DFT results

(001) Cu1 Mg1 O8 Se2 surface (P2$_{1}$/c), terminated by O over O, Se, O and O | r2SCAN meta-GGA | energy of occupied surface states above the valence band maximum: 0.88 eV | isotropic surface stress f (tensile positive): 0.2 N/m
Cu2 Sc1 Te4 Y1 (P2/m) | RS-DDH+SOC | calculated electronic band gap: 0.42 eV